Computed values

We ran r2SCAN+rVV10 on RbAlSe2 [Fddd] and found that its rms vibrational amplitude of Se in the a direction at 298 K is 0.130 angstrom, its rms displacement of Se along the b axis at 298 K is 0.163 angstrom and its rms displacement of Se along c at 298 K is 0.157 angstrom.
We ran the Boltzmann equation for a metal (r2SCAN, scaled by Ziman's formula, with PBEsol's spin-orbit correction) on La2SnO [P4/nmm] (spin-orbit: if heavy) and found that its electrical resistivity due to phonon scattering at 77 K in the Ziman approximation, using r2SCAN with any correction for spin-orbit interaction is 16.16 μΩ·cm.
We ran r2SCAN on tetragonal Co3Cr2Zn [No. 123] and found that its site-projected magnetic moment of Cr is 1.34 Bohr magnetons and its site-projected magnetic moment of Zn is -0.05 Bohr magnetons.
We ran r2SCAN on Pd2Cm2O7 [Fd-3m] and found that its enthalpy of formation is -1.96 eV/atom.
When tetragonal Cl2Co2O4Sr3 [No. 139] is calculated with r2SCAN, the mean combined spin moment of each Co atom and the polarization it induces is 2.81 Bohr magnetons.
We ran r2SCAN on monoclinic GaLaRu [No. 12] and found that its plasma energy is 3.14 eV, its r.m.s. Fermi speed is 3.61 ×10⁵ m/s, its λ × ρ_0 is 19.4 ×10⁻¹⁶ Ω m², its ħω_p,min is 2.44 eV, its ω_p,max is 3.73 eV and its ρλ along the most favorable axis is 15.2 ×10⁻¹⁶ Ω m².
When monoclinic Ca2O6PuTl2 [No. 12] is calculated with r2SCAN shifted to the HSE06 gap, the long-wavelength limit of the optical refractive index n_∞ is 2.14, the high-frequency dielectric constant is 4.58, the n at 589 nm is 2.23, the long-wavelength refractive-index anisotropy is 0.112, the birefringence at a wavelength of 589 nm is 0.130 and the optical absorption edge at 1 μm⁻¹ (direct transitions only) is 3.10 eV.
We ran r2SCAN on cubic Fe6MgY12 [No. 204] and found that its site-projected magnetic moment of Y is -0.15 Bohr magnetons, its site-projected magnetic moment of Mg is -0.03 Bohr magnetons and its site-projected magnetic moment of Fe is 2.25 Bohr magnetons.
When tetragonal Co8Ge [No. 139] is calculated with r2SCAN, the cell volume per atom is 11.1 Å^3/atom.
When InSe(0001) (P-6m2) covered by cubic Tl2PtCl6(111) is calculated with r2SCAN+rVV10, the W_sep is 0.26 J/m2, the minimum interfacial distance is 3.41 angstrom and the dipole potential step across the interface is 0.11 eV.
We ran r2SCAN+rVV10 on rhombohedral K3Te8Y4 [No. 166] and found that its density ρ is 4.71 g/cc, its energy relative to competing phases is 65 meV per atom, its cohesive energy per atom is 4.23 eV/atom and its density of states at the Fermi level is 0.28 per eV per atom.
We ran r2SCAN on Ti10CoSnSb4 [I422] and found that its μ_0M is 0.068 T and its spin polarization P at the Fermi energy is -13 %.
When v(F)× in rutile nickel(II) fluoride [No. 136] (F-rich) is calculated with r2SCAN+U, the energy of formation is 5.71 eV.
When Fe9BeAl17 [I4mm] (double counting: fixed, bands: r2scan, kelvin: 600) is calculated with r2SCAN+DMFT at 600 K with a fixed double counting, paramagnetic, the energy gap from paramagnetic DMFT is 0.0 eV.
We ran r2SCAN on tetragonal BHfNiRu2 [No. 123] and found that its Hf-site V_zz is -7.98 ×10²¹ V/m², its electric field gradient asymmetry η at the hafnium nucleus is 0.00, its Hf quadrupolar coupling constant C_Q (absolute value) is 650 MHz, its frequency of the uppermost Hf NQR line is 139 MHz, its Ni-site V_zz is 1.85 ×10²¹ V/m² and its electric field gradient asymmetry η at the nickel nucleus is 0.00.
We ran r2SCAN+rVV10 on Sb(TeO3)Cl [Pnma] and found that its Cl-site V_zz is -2.99 ×10²¹ V/m², its electric field gradient asymmetry η at the chlorine nucleus is 0.03, its Cl quadrupolar coupling constant C_Q (absolute value) is 5.91 MHz and its frequency of the uppermost Cl NQR line is 2.95 MHz.